formula  space group  system  theory  result
CsPb(BF4)Cl2  P-4m2, No. 115  -  DFT-HSE06  theoretical least direct gap 4.61 eV; theoretical band gap with spin-orbit coupling 3.31 eV; theoretical least direct gap with spin-orbit coupling 3.53 eV
BaZrTeO6  P312  -  PBE0  theoretical least direct gap 5.22 eV; theoretical band gap with spin-orbit coupling 5.22 eV; density 5.16 g/cm³; energy above competing phases 4 meV/atom
Rb3CmSb2O6  P-3m1  -  DFT-r2SCAN  theoretical least direct gap 2.94 eV
Ag2SeF6  P42/mnm  -  DFT-HSE06  theoretical least direct gap 4.53 eV; theoretical band gap with spin-orbit coupling 4.12 eV
CuCoF7  Imma, No. 74  -  DFT-HSE06  theoretical least direct gap 2.63 eV
GeSi2H  P-1, No. 2  -  DFT-HSE06  theoretical least direct gap 1.91 eV
ZnAl2O4 spinel  -  at the r²SCAN equilibrium geometry  LC-ωPBE  theoretical least direct gap 11.64 eV
Ba2Ir3O8  C2/m, No. 12  -  DFT-HSE06  theoretical least direct gap 1.39 eV